Computed values

1. CuAu II: hybrid DFT (HSE06) calculated E_gap 0.00 eV
2. BaTh2S5 (P21/c): hybrid DFT (HSE06) calculated E_gap 2.58 eV
3. Co2NiInN (P4/mmm): DFT (r2SCAN) calculated E_gap 0.00 eV
4. Fe4Ni2Pt (P4/mmm): DFT (r2SCAN) calculated E_gap 0.00 eV